r2SCAN+rVV10 with HSE06 band edges predicts that Cmcm NbB(001) on Ia-3 Dy2O3(110) (remark: this method failed a lab check: a barrier's change between two metals on one substrate; 4f levels left out) has a φ$_{Bn}$ of 1.51 eV and a φ$_{Bp}$ of 3.98 eV.